Calculated properties

Crystal; Space group; Functional; Bulk modulus [GPa]
Ga2AlN3; Cmc21; r2SCAN+rVV10; 205
La4Ir3Cu; Pmm2; DFT-r2SCAN; 81
ordered Cd0.2Zn0.8Se; P3m1; DFT-r2SCAN; 61
Ca11Zn(O2)6F12; P1; DFT-r2SCAN; 92